Simulation summary

* CaCN₂ (011̄2) covered by orthorhombic BiVO₄ (010): r²SCAN+rVV10 work of separation 0.76 J/m², shortest distance across 2.34 Å, interface dipole 0.78 eV
* Bi₂NiZrO₆ (space group No. 14): r²SCAN+U (remark: without LO-TO splitting) top optical phonon 640 cm-1